Simulation summary

Crystal, Symmetry, Functional, Result
MgRhGa, P-3m1, r²SCAN, cell volume V 90.24 Å³; number of formula units Z 2
CCl3F3Sn, C2/m, HSE06+D3, cell volume V (Z = 4) 796.7 Å³
EuCa3Zn2, P4mm, PET-OMat-S (machine-learned potential), conventional cell volume 185.6 Å³; number of formula units Z 1; volume per atom 30.94 Å³
CoPt4, R-3m, PET-OMat-S (machine-learned potential), "conventional cell volume (hexagonal axes, Z = 3) 222.5 Å³"
Ir4Pd5, I4/mmm, HSE, unit-cell volume (18 atoms) 257.8 Å³
YThP2, R-3m, r²SCAN, volume of the conventional unit cell (hexagonal axes) 289.1 Å³; number of atoms in the cell 12
Cu3Si, P63/mmc, r²SCAN, unit cell volume (8 atoms) 99.68 Å³
LaTi2B2, Fmmm, MACE-MPA-0 (machine-learned potential), unit cell volume (Z = 4) 338.3 Å³
D03 Fe3Al, -, GGA-PBEsol, unit cell volume (Z = 4) 181.4 Å³; volume per atom 11.34 Å³
wurtzite ZnTe, P63mc, GGA-PBEsol, unit cell volume (Z = 2) 111.1 Å³
Sc2O3, P6/mmm, MACE-MPA-0 (machine-learned potential), conventional cell volume (Z = 1) 76.19 Å³
C14H4Se12, P-1, rVV10, conventional cell volume (30 atoms) 519.1 Å³
zinc-blende BP, -, GGA-PBEsol, volume of the conventional unit cell (Z = 4) 92.38 Å³
SrHfSn2O6, F-43m, r2SCAN+rVV10, cell volume (Z = 4) 542.2 Å³
Ga2AlBSb4, Cm, LDA, cell volume (Z = 2) 401.3 Å³
hexagonal close-packed La, -, optB88-vdW, unit cell volume 77.69 Å³; number of atoms in the cell 2